Calculated properties

r²SCAN gives MoPt2-type Pt$_2$V (under biaxial strain of +2% in the (001) plane) a d$_{max}$ from Pt to its first coordination shell of 2.782 Å and an ε$_⊥$ (normal to the (001) plane) of -1.636 %.